Computed values

Crystal; Space group; Case; Theory; Remark; Result
TaCu8; I4/mmm; -; EAM (force field); -; volume 12.2 Å³ per atom
Al4C2SeS; I-4; at 600 K; r2SCAN; -; "cubic forces at classical thermal displacements percent of harmonic 20; four phonon percent of heat carrying phonons scattering 7; tunnelling percent of conductivity 1"
LaY2ScIn4 intermetallic; R-3m; -; r2SCAN; -; "unscreened plasma energy of free electrons 3.61 eV; lowest plasmon 12.26 eV; plasmonic quality −ε1/ε2 at 633 nm 0.24; sunlight absorbed by an opaque piece 40 %; daylight through a 10 nm film 21 %; width of hyperbolic range 0.00 eV"
Rb2S2SnTe; C2/m; -; r2SCAN+rVV10 shifted to the HSE06 gap; -; "calculated onset above band gap 0.36 eV; onset of direct absorption at 10 per μm 3.22 eV; direct absorption at 589 nm 0.00 per μm; efficiency of an ideal solar cell 0.5 μm thick by direct absorption 5.8 %"
AsFe4P3Te4; P1; -; HSE06; -; mean distance from As to its 3 nearest neighbours 2.300 Å
TiCr3Al2C2; P3m1; -; r2SCAN; -; resistivity times mean free path along worst axis 255 ×10⁻¹⁶ Ω m²
Ir2AuZn3 intermetallic; P4/mmm; -; PBEsol; -; bulk modulus 198 GPa
BaO6SbTa; P312; -; r2SCAN; -; calculated band gap 3.44 eV
TiPdPtGa intermetallic; I-4m2; -; r2SCAN; -; density 11.7 g/cm³
Mg4Zn3In intermetallic; P4/mmm; -; r2SCAN; -; "reflectance (450 nm) 81 %; reflectance (550 nm) 71 %; reflectance (633 nm) 83 %; reflectance (650 nm) 87 %"
strontium copper arsenide SrCu3As2; C2/m; -; r2SCAN; -; "density 6.62 g/cm³; energy above competing phases 5 meV/atom; cohesive energy 3.71 eV/atom; states at Fermi level 0.28 per eV per atom"
yttrium magnesium aluminum selenide YMgAlSe4; Imma; Sc substituting for Mg (ScMg), in the growth that favours it most; r2SCAN+rVV10 with HSE06 band edges; Its formation energy is below zero at every Fermi level, so either the crystal takes up this defect in bulk, or a competing phase that would limit it isn't listed; "formation energy with Fermi level at valence band top (charge +1) -1.69 eV; formation energy with Fermi level at valence band top (charge 0) -0.31 eV"
CrF6Si; P-1; -; r2SCAN+U; -; "elastic constant (C44) 37.7 GPa; elastic constant (C55) 48.4 GPa; elastic constant (C66) 28.9 GPa; elastic constant (C14) 16.8 GPa; elastic constant (C15) -9.9 GPa; elastic constant (C16) 3.7 GPa"
silver palladium platinum sulfide Ag2PdPt3S8; P2/m; -; r2SCAN; -; distance to the next valence band 0.43 eV
TiTa4Nb3 intermetallic; Pmmm; -; r2SCAN; -; bulk modulus 176 GPa
NbMoAl6 intermetallic; P4/mmm; -; r2SCAN; -; "colour CIELAB (L*) 77; colour CIELAB (a*) 0.00; colour CIELAB (b*) -2; colour CIELAB (C*) 2"
CaCo2Ga9 intermetallic; P6/mmm; -; r2SCAN; -; "colour CIELAB (L*) 82; colour CIELAB (a*) -1; colour CIELAB (b*) 2; colour CIELAB (C*) 2"
NaNdO8S2; P-1; -; r2SCAN; -; distance to the next valence band 0.13 eV
Au2Zn2Sn; I4/mmm; -; r2SCAN; -; formation energy -0.13 eV per atom
Mg4Rh2AgAu; R-3m; -; r2SCAN; -; formation energy -0.46 eV per atom
P42/mnm TaO2(101) on R-3m Sb(0001); -; -; r2SCAN+rVV10; -; shortest distance across 2.83 Å
CCeMo2Si2; P4/mmm; -; r2SCAN; -; "interband ε2 (3 eV) 16; interband ε2 (5 eV) 10"
alpha-B3GdO6; -; -; r2SCAN; -; net magnetic moment 0.70 μB per atom
C; Fd-3m; H interstitial neighboring a substitutional Mg atom (H(i)–Mg(C)); r2SCAN; -; "binding energy (positive if they attract) (Mg_C(0) + H_i(+1) → Mg_C–H_i(+1)) 3.22 eV; binding energy (positive if they attract) (Mg_C(0) + H_i(0) → Mg_C–H_i(0)) 3.41 eV; binding energy (positive if they attract) (Mg_C(-1) + H_i(0) → Mg_C–H_i(-1)) 3.44 eV"